Simulation summary

Formula	Space group	Method	Result
La$_7$Pt$_5$ intermetallic	C2/m	DFT-r2SCAN	C$_{46}$ 1.0 GPa
Zr3Pd2N	Cmmm	DFT-r2SCAN	plasma frequency 3.32 eV; Fermi velocity v$_F$ (rms) 3.23 ×10⁵ m/s; ρ·λ 17.1 ×10⁻¹⁶ Ω m²; smallest principal plasma frequency 2.81 eV; highest plasma frequency ω$_p$ in any direction 3.59 eV; product of bulk resistivity and mean free path (ρ$_{0λ}$) along the optimal axis 15.7 ×10⁻¹⁶ Ω m²